First-principles data

formula  symmetry  case  functional  heat-carrier mean free path (median) [nm]  thermal-conductivity-weighted median phonon group velocity [km s⁻¹]  median phonon scattering time for heat-carrying modes [ps]
MnSbSe4  C2/m  absolute temperature 600 K  r2SCAN+rVV10  21  2.2  8.1
Ba3MnSb2O9  P-3m1  absolute temperature 600 K  r2SCAN+U  14  3.0  3.8
MgAlCrS4  Imma  at 300 K  r²SCAN  100  3.7  24
La2O2(SeO4)  C2/c  absolute temperature 300 K  r²SCAN  17  2.4  6.4
CdSe  R3m  absolute temperature 300 K  r2SCAN+rVV10  88  1.5  54
InGa7Sb8  F-43m  absolute temperature 600 K  r2SCAN+rVV10  130  2.2  73
Li2ZrF6  P-31m  at 300 K  r²SCAN  6.6  2.8  2.7
SnSi2As4  P-42m  absolute temperature 300 K  r²SCAN  80  2.2  36